Simulation summary

HSE06 hybrid DFT gives AsGa₂InN₂ in Cm a N(E) within ~0.4 eV of EF of 0.031 states/eV per atom and a ΔH_mix relative to In₃N₂As (Imm2) and Ga₃N₂As (Imm2) of -0.395 meV per atom.

HSE06 hybrid DFT gives a neutral O vacancy (next to 1 Ir and 1 W) in IrWO5 in Amm2 (28-atom cell) a N(E) within ~0.4 eV of EF of 0.192 states/eV per atom.

HSE06 hybrid DFT predicts that a V_N[0] center in CHf₄N₄Ti in I4/m (supercell of 30 atoms) has a N(E) within ~0.4 eV of EF of 0.279 states/eV per atom.

rVV10 predicts that InAlAsSb in Pmmn has a N(E) within ~0.4 eV of EF of 0.399 states/eV per atom.

HSE06 hybrid DFT predicts that a V_Te[0] center (next to 5 Ag and 1 Sb) in Ag₃SbTe₄ in C2/m (supercell of 24 atoms) has a N(E) within ~0.4 eV of EF of 0.374 states/eV per atom.

GAM predicts that Cu₄NbTi in Immm has a N(E) within ~0.4 eV of EF of 0.543 states/eV per atom.

MS-B86bl gives Cd substituting for In in Zr5In in P-62m (1 in 6) a N(E) within ~0.4 eV of EF of 0.990 states/eV per atom.

SOGGA predicts that a Pb_Ga center (next to 1 N) in AlAs₃Ga₇N₅ in P3m1 (1-in-14 replacement) has a N(E) within ~0.4 eV of EF of 0.097 states/eV per atom.

r2SCAN+SOC predicts that a P_Se center (next to 2 Sc and 4 Y) in ScSe₂Y in P4/mmm (1-in-16 replacement) has a N(E) within ~0.4 eV of EF of 0.581 states/eV per atom.

r2SCAN+rVV10 gives Co₄Ni in I4/m a N(E) within ~0.4 eV of EF of 0.891 states/eV per atom, a degree of spin polarisation around EF of -69.10 % and a largest local magnetic moment (spin contribution) of 1.930 Bohr magnetons.

r2SCAN meta-GGA gives MnMo₅Nb₆ in Immm a N(E) within ~0.4 eV of EF of 0.658 states/eV per atom.

rev-vdW-DF2 gives TaB2F8 in C2/m a N(E) within ~0.4 eV of EF of 0.597 states/eV per atom.